- ordered TiS0.2SeTe0.8 (P3m1): HSE06+D3(BJ) calculated band-gap energy 0.00 eV